{"compound": "copper zinc gallium sulfide (CuZnGaS₃)", "space_group": "No. 20", "method": "r2SCAN", "O₂ uptake by weight in the first reaction step [%]": 4.1}